Simulation summary

1. Ti₂GeSi₃ (space group C2): GGA-PBEsol unit cell volume 171.1 Å³, number of formula units Z 2
2. Li₂DyCo (space group P4̄3m): GGA-PBE unit cell volume 277.8 Å³, number of atoms in the cell 16
3. WNi₂Al (space group Fm3̄m): DFT-LDA unit cell volume (Z = 4) 195.3 Å³, volume per atom 12.21 Å³
4. AuAsSe₄ (space group P1̄): r2SCAN+rVV10 unit cell volume (12 atoms) 348.8 Å³
5. fcc Sr: r²SCAN unit cell volume (4 atoms) 226.8 Å³
6. CaIn₃ (space group Pm3̄m): HSEsol unit cell volume 99.49 Å³, number of atoms in the cell 4
7. VSSe (space group P6₃mc): PBE+D3(BJ) unit cell volume (6 atoms) 106.9 Å³, volume per atom 17.81 Å³
8. WTiS₂Se₂ (space group P3m1): rev-vdW-DF2 unit cell volume (6 atoms) 117.4 Å³
9. VMnNi₂ (space group P4/mmm): r²SCAN unit cell volume 46.72 Å³, number of atoms in the cell 4
10. PtGe₂ (space group P2₁/c): PET-OMat-S (machine-learned potential) unit cell volume (12 atoms) 227.1 Å³
11. Cd₃SCl₄ (space group R3m): r2SCAN+D4 unit cell volume (hexagonal axes, Z = 3) 573.1 Å³, volume per atom 23.88 Å³
12. ZnPbSn₂P₃Sb (space group P1): HSE unit cell volume (8 atoms) 219.5 Å³